Calculated properties

According to HSE, CuZrSe2 in No. 164 (cell parameters taken from LiZrSe2) has an average DOS within approximately ±0.2 eV of the Fermi level of 0.339 states/eV per atom and an average electron speed at the Fermi level of 6.125 10⁵ m/s.